Simulation summary

At the DFT (r2SCAN) level, Ag$_3$In$_2$(PO$_4$)$_3$ (C2/c) shows a vibrational entropy at 50 K of 64 J/(mol K), a vibrational entropy at 100 K of 160 J/(mol K), a vibrational entropy at 200 K of 324 J/(mol K), a vibrational entropy at 298 K of 452 J/(mol K), a vibrational entropy at 600 K of 732 J/(mol K) and a vibrational entropy at 1000 K of 968 J/(mol K).
At the DFT (r2SCAN) level, Ba$_4$B$_2$ON$_4$ (Cmce) shows a vibrational entropy at 50 K of 43 J/(mol K), a vibrational entropy at 100 K of 118 J/(mol K), a vibrational entropy at 200 K of 234 J/(mol K), a vibrational entropy at 298 K of 316 J/(mol K), a vibrational entropy at 600 K of 478 J/(mol K) and a vibrational entropy at 1000 K of 609 J/(mol K).